Computed values

BaScAl [I4/mmm] was studied in HSE06, where its unit cell volume (Z = 4) equals 396.3 Å³.
Within r²SCAN+SOC, hexagonal V₃Mo₃Ge₂Si [P6̄2m] is found to have a unit cell volume of 129.5 Å³ and a number of atoms in the cell of 9.